DFT results

Mn6GeSi (Amm2) by r2SCAN => nearest neighbours (Mn–Mn) 2.61 Å, nearest neighbours (Mn–Si) 2.61 Å, nearest neighbours (Mn–Ge) 2.63 Å